DFT results

Within r2SCAN+rVV10, HfSSe on Mo0.25W0.75Se2 is found to have a binding energy of 15.67 meV/Å², a spacing of 3.541 Å and an interface dipole of 0.066 eV.
GaS on Bi2Te3 was studied in r2SCAN+rVV10, where its binding energy equals 12.7 meV/Å², its spacing equals 3.56 Å and its interface dipole equals -0.0479 eV.
monolayer ZrNI stacked on monolayer MoTeSe was studied in r2SCAN+rVV10, where its binding energy equals 16.0 meV/Å², its spacing equals 3.68 Å and its interface dipole equals -0.0967 eV.
Within r2SCAN+rVV10, monolayer ZrSSe stacked on monolayer Mo0.5W0.5Se2 is found to have a binding energy of 15.71 meV/Å², a spacing of 3.492 Å and an interface dipole of 0.099 eV.
Within r2SCAN+rVV10, monolayer BiTeCl stacked on monolayer GaSe is found to have a binding energy of 10.3 meV/Å², a spacing of 3.41 Å and an interface dipole of 0.0286 eV.
monolayer PtSTe stacked on monolayer Mo0.5W0.5Se2 was studied in r2SCAN+rVV10, where its binding energy equals 16.0 meV/Å², its spacing equals 3.69 Å and its interface dipole equals -0.0774 eV.
monolayer MoTeSe stacked on monolayer ZrS2 was studied in r2SCAN+rVV10, where its binding energy equals 15.82 meV/Å², its spacing equals 3.36 Å and its interface dipole equals -0.113 eV.
Within r2SCAN+rVV10, monolayer Bi2Te2Se stacked on monolayer PtSSe is found to have a binding energy of 14.6 meV/Å², a spacing of 3.52 Å and an interface dipole of -0.0705 eV.
Within r2SCAN+rVV10, monolayer HfS2 stacked on monolayer WTe2 (remark: unreliable, as it has next to no gap) is found to have a binding energy of 15.9 meV/Å², a spacing of 3.58 Å and an interface dipole of 0.194 eV.
Within r2SCAN+rVV10, monolayer In2Se3-tet stacked on monolayer ZrSeS is found to have a binding energy of 12.87 meV/Å², a spacing of 3.371 Å and an interface dipole of -0.123 eV.